crystal, symmetry, method, result
HfS3/Bi2Te2S bilayer, -, r²SCAN+rVV10, binding energy between the layers 15.35 meV/Å²; interfacial distance 3.537 angstrom; interface dipole energy -0.037 eV
Pb4Mg3Se2Te5, R3m, DFT-r2SCAN, electron effective mass 0.66 m_e